First-principles data

When a P-on-Ga substitution (6-fold site) in β-gallia (1 in 16) is calculated with SCAN+rVV10, the computed widest gap near the Fermi level is 1.506 eV and the computed gap between filled and empty levels is 1.337 eV. Experiment gives undoped Ga2O3 (β, C2/m) a band gap of 5.0 eV.

When a P-on-Cu substitution in 3R-copper(I) aluminate (1 in 13) is calculated with GGA-PBEsol, the computed widest gap near the Fermi level is 1.133 eV and the computed gap between filled and empty levels is 0.170 eV.

When a W-on-Cr substitution (site 3 of 3) in Cr5Ba5O14 (P-3m1) (1 in 5) is calculated with HSE06 (remark: not the ground state), the computed widest gap near the Fermi level is 2.217 eV, the computed gap between filled and empty levels is 2.217 eV, the net spin moment of the cell is 10 μB and the largest spin moment on one atom is 2.855 μB.

When C substituting for N in CaHfN2 (R-3m) (1 in 14) is calculated with r²SCAN, the computed widest gap near the Fermi level is 0.677 eV and the computed gap between filled and empty levels is 0.000 eV.

When an In-on-Ge substitution (6-fold site) in orthorhombic CaGe2O5 (1 in 8) is calculated with B3PW91, the computed widest gap near the Fermi level is 3.378 eV, the net spin moment of the cell is 1 μB and the largest spin moment on one atom is 0.279 μB.

We ran M11 on As substituting for P (site 3 of 8) in In2GaAlP4 (Pm) (1 in 16) and found that its computed widest gap near the Fermi level is 6.093 eV and its computed gap between filled and empty levels is 6.093 eV. In experiments on undoped Al0.25Ga0.25In0.5P (alloy, F-43m), the band gap is 2.25 eV (disordered alloy, at direct-indirect crossover composition).

When a neutral vacant Mg site in ZnMgSiO4 (Pmc21) (28-atom cell) is calculated with r2SCAN+D3(BJ), the computed widest gap near the Fermi level is 4.041 eV and the computed gap between filled and empty levels is 0.000 eV.

We ran GW (G0W0 from r2SCAN) on a Re-on-Si substitution in wurtz-stannite CZSiS (1 in 4) and found that its computed widest gap near the Fermi level is 0.896 eV and its computed gap between filled and empty levels is 0.896 eV. Experimentally, undoped Cu2ZnSiS4 (orthorhombic, wurtzite-derived, Pmn21) has a band gap of 3.04 eV.

We ran HSE06+D3(BJ) on Al2TiBr8 (C2/c) (remark: doubtful) and found that its computed widest gap near the Fermi level is 2.850 eV.

We ran HSE12 on neutral Sb on the As site (site 2 of 3) in In8As7Sb (I-42m) (32-atom cell) and found that its computed widest gap near the Fermi level is 0.526 eV and its computed gap between filled and empty levels is 0.526 eV.

We ran GGA-PBEsol on a neutral vacant Se site in ZnCd2MgSe4 (P-42m) (32-atom cell) and found that its computed widest gap near the Fermi level is 1.586 eV and its computed gap between filled and empty levels is 1.586 eV.

We ran HSE06 on an Ir-on-Ta substitution in tantalum(V) oxide (Cmmm) (1 in 8) (remark: doubtful) and found that its computed widest gap near the Fermi level is 1.586 eV. When undoped Ta2O5 (phase not stated) is measured, the band gap is 4.2 eV (300 K).

When a neutral vacant Sc site (site 2 of 2) in Ga3In3Sc2N8 (Cm) (32-atom cell) is calculated with r2SCAN+rVV10 (remark: doubtful: the cell, or its vacuum, may be too small for this result), the computed widest gap near the Fermi level is 0.703 eV and the computed gap between filled and empty levels is 0.703 eV.

We ran DD-RSH-CAM+SOC on a Lu-on-Sc substitution (site 1 of 2) in In3Sc4N7 (R3) (6.25% Lu) and found that its computed widest gap near the Fermi level is 3.300 eV and its computed gap between filled and empty levels is 3.300 eV.

When a Te-on-Mg substitution in antifluorite magnesium methanide (1 in 32) is calculated with evGW@r2SCAN, the computed widest gap near the Fermi level is 0.746 eV and the computed gap between filled and empty levels is 0.746 eV.

When Pt substituting for W in SrWO4 (C2/c) (1 in 4) is calculated with B1WC (remark: doubtful), the computed widest gap near the Fermi level is 1.538 eV.

When Sc2Mg3SiO8 (Cm) is calculated with GGA-PBEsol, the computed widest gap near the Fermi level is 3.800 eV and the computed gap between filled and empty levels is 3.800 eV.

We ran HSEsol on a Ni-on-Bi substitution (next to 3 S) in sulphotsumoite (Bi3Te2S) (1 in 18) (remark: doubtful: the moment doesn't fit the electron count, so bands are partly filled on this k-mesh) and found that its computed widest gap near the Fermi level is 0.266 eV, its computed gap between filled and empty levels is 0.000 eV, its net spin moment of the cell is 1.5 μB and its largest spin moment on one atom is 1.504 μB.

When a Sn-on-Bi substitution in BiIrS (Pca21) (1 in 8) is calculated with GGA-PBEsol, the computed widest gap near the Fermi level is 0.384 eV and the computed gap between filled and empty levels is 0.000 eV.

We ran LDA on an Al-on-N substitution in CN (Pnnm) (1 in 16) and found that its computed widest gap near the Fermi level is 2.494 eV and its computed gap between filled and empty levels is 2.494 eV.

We ran HSE06 on a Br-on-O substitution (5-fold site) in high-temperature hexagonal barium monoaluminate (4.17% Br) and found that its computed widest gap near the Fermi level is 3.311 eV, its computed gap between filled and empty levels is 1.569 eV, its net spin moment of the cell is 1 μB and its largest spin moment on one atom is 0.030 μB. When undoped BaAl2O4 (P63) is measured, the band gap is 5.8 eV (approximate).

We ran r²SCAN on a N-on-O substitution in layered lithium chromite (R-3m) (1 in 14) (remark: not the ground state) and found that its computed widest gap near the Fermi level is 1.268 eV and its computed gap between filled and empty levels is 0.764 eV.

When an As-on-S substitution in SnAgBaNaS4 (I-4) (6.25% As) is calculated with DD-RSH-CAM (remark: doubtful), the computed widest gap near the Fermi level is 1.536 eV.

We ran GGA-PBEsol on a neutral vacant P site (4-fold site) in AlBP2 (Pmn21) (32-atom cell) and found that its computed widest gap near the Fermi level is 0.338 eV and its computed gap between filled and empty levels is 0.000 eV.